Computed values

At the PET-OMat-S (machine-learned potential) level, Ba2Hf13O22 (Cmce, no. 64) shows a cell volume V (148 atoms) of 1967 Å³ and a volume per atom of 13.29 Å³.
According to DFT (PBE), ordered Zr0.5Ti0.5O2 (I-4m2, no. 119) has a cell volume V of 158.1 Å³, a number of atoms in the cell of 12 and a volume per atom of 13.18 Å³.
According to r2SCAN+rVV10, TiGeO4 (Cmmm, no. 65) has a cell volume V of 118.1 Å³ and a number of atoms in the cell of 12.
According to DFT (PBEsol), SnCdS2 (R-3m, no. 166) has a cell volume V (hexagonal axes, Z = 3) of 261.0 Å³.
According to r2SCAN+SOC, BaMgAsF (P4/nmm, no. 129) has a cell volume V of 185.7 Å³ and a number of formula units Z of 2.
At the r2SCAN+U+rVV10 level, MnFeO2(OH) (Pnnm, no. 58) shows a cell volume V (24 atoms) of 229.9 Å³.
At the DFT (LDA) level, zinc-blende HgTe shows a cell volume V (Z = 4) of 265.5 Å³.
According to DFT (r2SCAN), RuSi3 (C2/c) has a cell volume V of 677.3 Å³, a number of atoms in the cell of 48 and a volume per atom of 14.11 Å³.
At the DFT (PBEsol) level, TmAgTe2 (P-421m, no. 113) shows a cell volume V (8 atoms) of 224.5 Å³.
According to DFT (r2SCAN), Li7TaAs4 (C2/c) has a cell volume V of 890.2 Å³ and a number of atoms in the cell of 48.
At the DFT (PBEsol) level, Hg4SSe2Te (P-4m2) shows a cell volume V of 235.4 Å³ and a number of formula units Z of 1.
At the PBE0 level, ZnGa2Te2Se2 (C2, no. 5) shows a cell volume V (Z = 2) of 387.9 Å³.